crystal & space group & functional & result \\
\hline
Cu$_6$ZnO$_8$ & Fm$\bar{3}$m & r2SCAN meta-GGA & electric field gradient V$_{zz}$ at Cu 1.72 ×10²¹ V/m²; Cu quadrupolar asymmetry parameter η$_Q$ 0.08; unsigned quadrupole coupling constant (QCC) of Cu 9.17 MHz; Cu NQR frequency ν$_{NQR}$ (highest line) 4.59 MHz; electric field gradient V$_{zz}$ at Zn 1.11 ×10²¹ V/m²; Zn quadrupolar asymmetry parameter η$_Q$ 0.30 \\
K$_3$RhO$_3$ & P$\bar{1}$ & r2SCAN meta-GGA & electric field gradient V$_{zz}$ at Rh -42.4 ×10²¹ V/m²; Rh quadrupolar asymmetry parameter η$_Q$ 0.15 \\
Cu(C$_4$H$_4$N$_2$)(SCN) & P2$_1$ & r²SCAN+rVV10 & electric field gradient V$_{zz}$ at Cu -6.09 ×10²¹ V/m²; Cu quadrupolar asymmetry parameter η$_Q$ 0.85; unsigned quadrupole coupling constant (QCC) of Cu 32.4 MHz; Cu NQR frequency ν$_{NQR}$ (highest line) 18.0 MHz; electric field gradient V$_{zz}$ at S 21.3 ×10²¹ V/m²; S quadrupolar asymmetry parameter η$_Q$ 0.13 \\
Y$_3$BSe$_6$ & Cmc2$_1$ & r²SCAN+rVV10 & electric field gradient V$_{zz}$ at B 0.155 ×10²¹ V/m²; B quadrupolar asymmetry parameter η$_Q$ 0.69; unsigned quadrupole coupling constant (QCC) of B 0.152 MHz; B NQR frequency ν$_{NQR}$ (highest line) 0.082 MHz \\